Hf2TaTiO8 [Pmm2] was studied in SevenNet-l3i5 (machine-learned potential), where its cell volume (Z = 1) equals 131.2 Å³ and its volume per atom equals 10.93 Å³.
Cs2Na3TaO5 [C2/c] was studied in DFT (r2SCAN), where its cell volume equals 746.2 Å³ and its number of atoms in the cell equals 44.
AlGaP2 [Ima2] was studied in DFT (PBE), where its cell volume equals 668.3 Å³ and its number of formula units Z equals 8.
Within MACE-MPA-0 (machine-learned potential), In2AlGaP3As [Amm2] is found to have a cell volume of 388.3 Å³ and a number of atoms in the cell of 16.
Within r²SCAN+rVV10, C14H14Br4Hg2S2 [C2/c] is found to have a cell volume of 1911 Å³, a number of atoms in the cell of 144 and a volume per atom of 13.27 Å³.
Within PET-OMat-S (machine-learned potential), SnCdS2 [P-3m1] is found to have a cell volume of 92.95 Å³ and a number of atoms in the cell of 4.
Ru2GaP [P21] was studied in r²SCAN+rVV10, where its cell volume (8 atoms) equals 108.5 Å³.
SrNb3Se6 [P63/mcm] was studied in r²SCAN+rVV10, where its cell volume equals 495.0 Å³ and its number of atoms in the cell equals 20.
Ta2V3W [R-3m] was studied in HSE12s, where its cell volume (hexagonal axes, 18 atoms) equals 275.5 Å³ and its volume per atom equals 15.31 Å³.
Mg2Cu3O5 [I-4m2] was studied in DFT (PBEsol), where its cell volume (Z = 2) equals 228.2 Å³ and its volume per atom equals 11.41 Å³.
Li8TaO6 [P-1] was studied in DFT (r2SCAN), where its cell volume equals 129.5 Å³, its number of atoms in the cell equals 15 and its volume per atom equals 8.630 Å³.
Within r²SCAN+rVV10, Mn2AsPSe8 [P-1] is found to have a cell volume (Z = 1) of 261.4 Å³ and a volume per atom of 21.79 Å³.
Within r²SCAN+D3(BJ), C14H10Sb4 [P-1] (remark: doubtful: the k-mesh, or the interpolation on it, may be too coarse) is found to have a cell volume (Z = 1) of 356.4 Å³.
Within r²SCAN+U, BiFeTeO6 [P-31c] is found to have a cell volume of 234.9 Å³ and a number of formula units Z of 2.
Sr2Mn3PN3 [Imm2] was studied in DFT (r2SCAN), where its cell volume equals 589.0 Å³ and its number of atoms in the cell equals 36.
Within DFT (PBEsol), La2RuAlO6 [I4/m] is found to have a cell volume of 228.7 Å³, a number of formula units Z of 2 and a volume per atom of 11.44 Å³.
Within MACE-MPA-0+D3(BJ) (machine-learned potential), w-boron nitride is found to have a cell volume of 23.08 Å³, a number of atoms in the cell of 4 and a volume per atom of 5.770 Å³.
V3Al [P63/mmc] was studied in DFT-LDA, where its cell volume equals 105.7 Å³, its number of formula units Z equals 2 and its volume per atom equals 13.21 Å³.
Within MACE-MPA-0 (machine-learned potential), LaScTe [P4/nmm] is found to have a cell volume of 166.6 Å³ and a number of formula units Z of 2.
Cd2AsCl [I-42d] was studied in PET-OMAD-S (machine-learned potential), where its cell volume (16 atoms) equals 460.2 Å³.
Within r²SCAN+rVV10, Cs2Ce2PaSe6 [C2/m] is found to have a cell volume (22 atoms) of 818.0 Å³.
HP1-SiS2 [P21/c] was studied in DFT-LDA, where its cell volume equals 255.9 Å³ and its number of formula units Z equals 4.
Within PBE0, Ca3CdTi8F40 [Cm] is found to have a cell volume of 1634 Å³ and a number of atoms in the cell of 104.
TiSn4S8Se2 [C2/m] was studied in PET-OMAD-S+D3(BJ) (machine-learned potential), where its cell volume (30 atoms) equals 625.5 Å³ and its volume per atom equals 20.85 Å³.
La6PS5 [C2/m] was studied in DFT (PBEsol), where its cell volume equals 596.2 Å³ and its number of atoms in the cell equals 24.
Sr7Ca [Fm-3m] was studied in DFT (r2SCAN), where its cell volume equals 1770 Å³, its number of formula units Z equals 4 and its volume per atom equals 55.31 Å³.
Within PET-MAD-S 1.6+D3(BJ) (machine-learned potential), Rb2AgAuCl5F [Fmm2] is found to have a cell volume (40 atoms) of 1044 Å³.
K3NbSe4 [I-43m] was studied in TPSSh, where its cell volume (Z = 2) equals 535.5 Å³.
CaMn3O5 [P21/m] was studied in r²SCAN+U, where its cell volume (18 atoms) equals 197.8 Å³.
Mg2ZnBN3 [P63/mmc] was studied in DFT (r2SCAN), where its cell volume equals 169.3 Å³ and its number of atoms in the cell equals 14.
cesium monouranate (Cs2UO4) [I4/mmm] was studied in r²SCAN+rVV10, where its cell volume (Z = 2) equals 283.5 Å³.
Within PBE+U, Mg8CoNiO10 [P1] is found to have a cell volume (20 atoms) of 243.0 Å³ and a volume per atom of 12.15 Å³.